Simulation summary

ThHfSi₂O₈ (I-4m2, tetragonal)
functional: HSE06
remark: doubtful: it includes the strain energy of another functional's geometry
energy relative to the composition-weighted average of ThSiO₄ and HfSiO₄ in their I41/amd forms: 70.58 meV per atom